Y12Cu6Al (Im-3) was studied in DFT (r2SCAN), where its reflectance (450 nm) equals 52 %, its reflectance (550 nm) equals 54 %, its reflectance (633 nm) equals 53 % and its reflectance (650 nm) equals 54 %.
Si-O-N glass (N/(N+O) = 0.51) was studied in r²SCAN+rVV10 (remark: a learned potential made the glass), where its mean Born charge (N) equals -2.20 e, its mean Born charge (O) equals -1.84 e and its mean Born charge (Si) equals 3.22 e.
Mo2Cu (I4/mmm) was studied in DFT (r2SCAN), where its resistivity from phonons at 300 K (in the basal plane) equals 55.45 μΩ cm, its resistivity from phonons at 300 K (along c) equals 54.52 μΩ cm, its electron-phonon coupling constant λ equals 1.166 and its electrons' mean free path at 300 K equals 1.975 nm.
YSc2S4 (Cmcm) was studied in DFT (r2SCAN), where its bulk modulus equals 89 GPa.
LiZnSbO4 (I-4) was studied in SevenNet-l3i5+D3(BJ) (machine-learned potential), where its energy of formation equals -1.5 eV/atom.
Cu3RhAl4 (Cmmm) was studied in DFT (PBEsol), where its lowest optical phonon at the zone centre (negative if imaginary) equals 68.92 cm⁻¹, its electron-phonon coupling constant λ equals 0.289 and its electrons' mean free path at 300 K equals 16.39 nm.
Zr3Fe2Pd (P4/mmm) was studied in DFT (r2SCAN), where its field gradient Vzz (Fe) equals 1.13 ×10²¹ V/m², its field gradient's asymmetry (Fe) equals 0.00, its field gradient Vzz (Pd) equals -6.09 ×10²¹ V/m², its field gradient's asymmetry (Pd) equals 0.00, its quadrupole coupling size (Pd) equals 97.2 MHz and its highest NQR line (Pd) equals 29.2 MHz.
a tetragonal Ba2ZrO4(001)/rhombohedral CaSnF6(11-20) stack was studied in r²SCAN+rVV10 with HSE06 band edges, where its valence offset (film less substrate) equals 5.87 eV and its conduction offset (film less substrate) equals 2.51 eV.